| Compound | Space group | Theory | Result |
|---|---|---|---|
| CoPd$_3$Ni$_3$ | Imm2, No. 44 | GGA-PBEsol | volume of the conventional unit cell (14 atoms) 172.9 Å³ |
| BaSr6Bi3Fe3O16 | I4mm | r²SCAN+U | volume of the conventional unit cell (58 atoms) 890.9 Å³ |